PBEsol predicts that Sc4Ga5Si3 in Cm (remark: doubtful: the cell and its end members may not have kept one structure) has a mixing enthalpy with respect to Cmcm ScSi2 and Cmcm ScGa2 of 38.66 meV/atom.